DFT results

| Compound | Symmetry | Theory | Cell volume [Å³] | Number of formula units Z | Volume per atom [Å³] |
|---|---|---|---|---|---|
| rhodium monoboride | P63/mmc, No. 194 | r²SCAN | 40.40 | 2 | 10.10 |
| NaIn | Fd-3m, No. 227 | LDA | 370.0 | 8 | 23.13 |